Calculated properties

* Sr2PdBi2 (space group C2/m): hybrid DFT (HSE06) calculated electronic band gap 0.00 eV
* Na2LiUSe4 (space group Fmmm): DFT (r2SCAN) calculated electronic band gap 0.85 eV
* Ca3NbN3 (space group Cmcm): DFT (r2SCAN) calculated electronic band gap 0.93 eV
* Sn2VMo2Se10 (space group P-3m1): hybrid DFT (HSE06) calculated electronic band gap 0.00 eV